First-principles data

compound  space group  functional  cell volume per atom [Å^3/atom]
rhombohedral BAl₆P₆Sb  R3m, no. 160  DFT (PBEsol)  20.3
tetragonal Fe₃O₂F₄  P4₂/mnm, no. 136  r²SCAN+U  11.3